Calculated properties

BaZnSiO<sub>4</sub> (barium zinc orthosilicate) (P6<sub>3</sub>); r²SCAN; cell volume V (42 atoms): 625.4 Å³
InSn2Bi (Pmmn); r²SCAN+rVV10; cell volume V (8 atoms): 225.1 Å³
AuCu<sub>2</sub>Sn (Amm2); HSE; cell volume V (16 atoms): 258.9 Å³
Cs2RbCrF6 (Fm-3m); r²SCAN; cell volume V (Z = 4): 771.1 Å³; volume per atom: 19.28 Å³
Ni<sub>3</sub>Pd<sub>12</sub>Cu (P4/mmm); r²SCAN; cell volume V (16 atoms): 224.8 Å³
PbS (lead(II) sulfide) (Cmcm); rev-vdW-DF2; cell volume V: 208.0 Å³; number of formula units Z: 4; volume per atom: 26.00 Å³
TiWSi (I4mm); SevenNet-l3i5 (machine-learned potential); cell volume V: 88.37 Å³; number of atoms in the cell: 6
Hf<sub>2</sub>TiO<sub>6</sub> (C2/c); r²SCAN; cell volume V (Z = 4): 391.3 Å³
Zr8CuRuRh2 (I4/mmm); LDA; cell volume V: 437.3 Å³; number of formula units Z: 2
rock-salt vanadium monohydride (Fm-3m); GGA-PBEsol; cell volume V (8 atoms): 59.38 Å³
Pt<sub>2</sub>NiSi<sub>6</sub> (P-3m1); GGA-PBEsol; cell volume V (Z = 1): 135.2 Å³
tapiolite-(Mn) (manganese tantalate); r²SCAN; cell volume V: 211.5 Å³; number of atoms in the cell: 18; volume per atom: 11.75 Å³